[r2SCAN] L12 Mg3In [Pm-3m], (110) surface: surface energy = 0.7 J/m2
[r2SCAN+rVV10] NiHf2Te2 [P-3m1], (0001) surface, no spin: surface energy = 0.2 J/m2